At the DFT-HSE06 level, LiYSiO4 (space group P21/c) shows a calculated energy band gap of 6.98 eV. According to DFT-r2SCAN, Hf2CoCu (space group P21/m) has a stiffness coefficient c11 of 225 GPa, a stiffness coefficient c12 of 120 GPa, a stiffness coefficient c13 of 117 GPa, a stiffness coefficient c22 of 217 GPa, a stiffness coefficient c23 of 136 GPa and a stiffness coefficient c33 of 177 GPa. At the DFT-r2SCAN level, CaY2Ga2 (space group P4/mbm) shows a hyperbolic window width of 0.00 eV and an interband ε2 averaged over 800–2500 nm of 30. According to r2SCAN+rVV10, NaC4 (space group Immm) has a shear elastic modulus of 55 GPa and a Young's modulus of 132 GPa. According to r2SCAN+rVV10 shifted to the HSE06 gap, BiPuCl6 (space group R-3) has a refractive index for 589 nm light polarised normal to the c axis of 1.91 and a real part of the refractive index for E ∥ c at 589 nm of 1.92. According to DFT-r2SCAN, BaLaZn2Si2 (space group P-3m1) (+2% biaxial strain in the (0001) plane) has a lowest zone-center optical phonon frequency (negative if imaginary) of 71.86 cm^-1. Experimentally, Cu2MnAl (Fm-3m) has an ordered moment of 4 μB (Heusler, for Mn). According to rev-vdW-DF2, Cu2MnAl Heusler alloy has a spin magnetic moment of Mn of 3.31 μB. According to DFT-r2SCAN, GdCo3B2 (space group P6/mmm) has an electric field gradient Vzz at Gd of 38.9 ×10²¹ V/m², an electric field gradient asymmetry η at the gadolinium nucleus of 0.00, a magnitude of CQ(Gd) of 1194 MHz, a position of the highest-frequency peak in the gadolinium NQR spectrum of 597 MHz, an electric field gradient Vzz at Co of 3.56 ×10²¹ V/m² and an electric field gradient asymmetry η at the cobalt nucleus of 0.91. At the the study of a defect (r2SCAN+rVV10, against HSE06's band edges) level, interstitial H in ordered Hg0.125Cd0.875Te (space group F-43m) shows a ΔEf of the defect at midgap under optimal growth conditions for its formation of 1.71 eV. At the r2SCAN+rVV10 level, P6/mmm Li3N(11-20) on P21/c TaON(111) shows a W_sep of 2.73 J/m2, a minimum interfacial distance of 1.92 Å and a dipole potential step across the interface of -1.64 eV. At the SOGGA11 level, ordered Cs0.5Rb0.5NaS (space group P4mm) shows an incompressibility of 10 GPa. According to r2SCAN+rVV10 shifted to the HSE06 gap, C14H14Cl2CuN2 (space group P-1) has a calculated absorption onset energy minus bandgap of 0.04 eV, an E_onset (direct absorption, α = 10/μm) of 3.17 eV, a direct absorption coefficient at 589 nm of 0.00 per μm and an ideal PCE at 0.5 μm absorber thickness (direct transitions only) of 11.3 %. According to DFT-r2SCAN, Ni2SiO4 (space group Fd-3m) (+3% biaxial strain in the (111) plane) has a total magnetic moment per atom of 0.57 μB per atom. At the DFT-r2SCAN level, Ti6PdSb2 (space group P-62m) shows a shortest Ti–Pd bond length of 2.54 Å and a shortest Ti–Sb bond length of 2.80 Å. According to DFT-r2SCAN, CoPdCu (space group P4/nmm) has an optical dielectric constant (real part, 633 nm) of -14 and an imaginary part of the dielectric constant at a wavelength of 633 nm of 17. According to r2SCAN+rVV10, C16H18N2O9 (space group P1) has a bulk/shear modulus ratio of 2.34, a vl of 4.12 km/s, a transverse speed of sound of 2.15 km/s, an average acoustic velocity of 2.40 km/s, a Debye temperature TD of 346 K and a minimal lattice thermal conductivity (k_min) of 1.1 W m⁻¹ K⁻¹. According to r2SCAN+D3(BJ)-ATM, BaV2PdO8 (space group P-3) has a cell volume per atom of 13.9 Å^3/atom. According to DFT-r2SCAN, Sc4Ni2PdIn (space group R-3m) has a reflectance (λ = 450 nm) of 42 %, a reflectance (λ = 550 nm) of 42 %, a reflectance (λ = 633 nm) of 40 % and a reflectance (λ = 650 nm) of 40 %. At the SevenNet-0 (machine-learned potential) level, Se substituting for S (site 2 of 2) in MgZnS2 (space group Pna21) (1 in 16) shows a substitution energy of 0.29 eV. According to DFT-r2SCAN, Ag2CdSiO4 (space group I-4) has a static relative permittivity of 30.7. According to mBEEF, Ir5Ru7 (space group P3m1) (remark: doubtful: it includes the strain energy of another functional's geometry) has a ΔHf of -0.03 eV per atom. At the HSE06 + SOC level, holes in the valence band of La2Ti3O9 (space group C2/m) shows a highest power factor normalised by the relaxation time at 300 K of 24 ×10¹⁰ W/(m K² s), a highest power factor normalised by the relaxation time at 600 K of 40 ×10¹⁰ W/(m K² s) and a highest power factor normalised by the relaxation time at 900 K of 48 ×10¹⁰ W/(m K² s). At the r2SCAN + SOC level, holes in the valence band of SmIrSi3 (space group I4mm) (remark: The undoped crystal's own electrons and holes change the coefficient by 10 μV/K or more up to 10²¹ per cm³ at 300 K, up to 10²¹ at 600 K and up to 10²¹ at 900 K, and the second set's often at heavier doping and lower temperature too. Those values hang on the overlap, and on giving electrons and holes the same relaxation time. In the DFT code and without spin-orbit coupling, HSE06 gives these bands no gap) shows a S at carrier concentration 1e+18 cm⁻³ and T = 600 K of 4 μV/K, a S at carrier concentration 1e+19 cm⁻³ and T = 600 K of 4 μV/K, a S at carrier concentration 1e+20 cm⁻³ and T = 600 K of 4 μV/K and a S at carrier concentration 1e+21 cm⁻³ and T = 600 K of 6 μV/K. At the DFT-r2SCAN level, La2Pd8B (space group Amm2) shows an optical dielectric constant (real part, 633 nm) of -1.5 and an imaginary part of the dielectric constant at a wavelength of 633 nm of 23.